Simulation summary

## Co₃La₄NiO₁₀ [P1̄]
r²SCAN results
unit cell volume: 230.3 Å³
number of formula units Z: 1
volume per atom: 12.79 Å³

## half-Heusler FeNbSb
revPBE results
volume of the conventional unit cell (Z = 4): 214.3 Å³